Simulation summary

formula, space group, theory, result
monoclinic Cu₃ScY₂O₆, C2/m, HSE06, volume of the unit cell 346.6 Å³; number of formula units Z 2
Nb2RuCu, P4/mmm, PET-OMat-S (machine-learned potential), volume of the unit cell (4 atoms) 62.76 Å³
monoclinic LuNaSi₂O₆, C2/c, r²SCAN, volume of the unit cell (Z = 4) 487.6 Å³; volume per atom 12.19 Å³
tetragonal In₂PdSrSi, I4mm, r²SCAN, volume of the unit cell (Z = 2) 230.1 Å³
tetragonal ScLi₂BO₄, I4̄, optPBE-vdW, volume of the unit cell (16 atoms) 158.9 Å³; volume per atom 9.933 Å³
hexagonal AgBaC₄, P6/mmm, r²SCAN+rVV10, volume of the unit cell (Z = 2) 201.4 Å³; volume per atom 16.78 Å³
rhombohedral Zn₃Mg₃Y₂, R3m, r²SCAN, volume of the unit cell (hexagonal axes) 495.4 Å³; number of formula units Z 3
AuTa3O8, P21/c, r²SCAN, volume of the unit cell (48 atoms) 609.1 Å³
HfWSnS6, R-3, r²SCAN+rVV10, "volume of the unit cell (hexagonal axes, 54 atoms) 1184 Å³"
orthorhombic Al₃Ir₄Mg, Cmmm, r²SCAN, volume of the unit cell 218.2 Å³; number of atoms in the cell 16; volume per atom 13.64 Å³
tetragonal Al₃ZnRu₂, P4/mmm, r²SCAN+SOC, volume of the unit cell 81.90 Å³; number of atoms in the cell 6
ZB indium(III) phosphide, -, PBEsol, volume of the unit cell (Z = 4) 203.2 Å³; volume per atom 25.40 Å³